{"compound": "Li3Mg2UO6", "space_group": "C2/m", "method": "r2SCAN+U", "volume [Å³/atom]": 10.3}
{"compound": "K6H2ClF3", "space_group": "Cm", "method": "SevenNet-0 (machine-learned potential)", "volume [Å³/atom]": 23.0}